Computed values

crystal & theory & result \\
\hline
bilayer with Mo$_{x}$W$_{1-x}$Se$_{2}$ (x = 0.75) on top of WSSe & r2SCAN+rVV10 & interlayer adhesion energy 17.63 meV/Å²; interlayer distance 3.541 angstrom; interlayer dipole step 0.042 eV \\
bilayer with MgPSe$_{3}$ on top of BiOBr & r2SCAN+rVV10 & interlayer adhesion energy 11.13 meV/Å²; interlayer distance 3.518 angstrom; interlayer dipole step 0.031 eV \\
bilayer with LaOBr on top of BiBrTe & r2SCAN+rVV10 & interlayer adhesion energy 10.2 meV/Å²; interlayer distance 3.61 angstrom; interlayer dipole step -0.0739 eV \\
BiOBr on In2Se3-tet & r2SCAN+rVV10 & interlayer adhesion energy 11.1 meV/Å²; interlayer distance 3.48 angstrom \\
bilayer with MoSeS on top of Cu$_{2}$WS$_{4}$ & r2SCAN+rVV10 & interlayer adhesion energy 14.4 meV/Å²; interlayer distance 3.26 angstrom; interlayer dipole step 0.0267 eV \\